Computed values

According to r²SCAN with spin–orbit coupling, Cs2CuBr5 (#107) has a spin splitting of the valence band of 14 meV, a VB spin-splitting coefficient α of 0.15 eV Å and an energy separation of the spin-split conduction bands of 18 meV.